First-principles data

- In2CS (R-3m): r2SCAN volume of the conventional unit cell (hexagonal axes) 202.9 Å³, number of formula units Z 3
- strontium pyrotantalate (Sr2Ta2O7) (C2/m): r2SCAN volume of the conventional unit cell (Z = 2) 392.0 Å³
- PtSbS (Pca21): r2SCAN volume of the conventional unit cell 250.7 Å³, number of atoms in the cell 12
- thortveitite (Sc2Si2O7) (C2/m): PET-OMat-S+D3(BJ) (machine-learned potential) volume of the conventional unit cell (Z = 2) 255.7 Å³
- Mo5WPt2 (C2/m): HSEsol volume of the conventional unit cell (16 atoms) 241.4 Å³
- NpRh3Zn2 (P-3m1): r2SCAN volume of the conventional unit cell 92.70 Å³, number of atoms in the cell 6
- In8Te (I4/mmm): r2SCAN volume of the conventional unit cell (Z = 2) 495.2 Å³
- CoB2 (Pnma): r2SCAN volume of the conventional unit cell 97.56 Å³, number of atoms in the cell 12, volume per atom 8.130 Å³
- LaIr2Zn3 (P6/mmm): r2SCAN volume of the conventional unit cell (18 atoms) 318.6 Å³, volume per atom 17.70 Å³
- Ba5Bi2O2 (C2/m): r2SCAN volume of the conventional unit cell (Z = 2) 631.4 Å³
- FeAlO(PO4) (P2_1/c): r²SCAN+U volume of the conventional unit cell (Z = 4) 409.9 Å³, volume per atom 12.81 Å³
- K3H2F (I4/mmm): r²SCAN+D4 volume of the conventional unit cell 248.2 Å³, number of atoms in the cell 12, volume per atom 20.68 Å³